First-principles data

r²SCAN+rVV10 run on Ba3N2 (space group P-3m1) finished: ΔE_hull = 84 meV atom⁻¹, E_coh = 3.85 eV/atom, DOS(E_F) = 0.53 per eV per atom, γ_bare = 6.25 mJ/(mol K²), density = 5.05 g/cm^3; vs lab value: Ba3N2 (phase not stated): density 4.78 g/cm³ (298 K)
r2SCAN run on Ba2In5Ga3 (space group P-4m2) finished: ΔE_hull = 20 meV atom⁻¹, E_coh = 2.95 eV/atom, DOS(E_F) = 0.22 per eV per atom, γ_bare = 5.1 mJ/(mol K²), density = 6.47 g/cm^3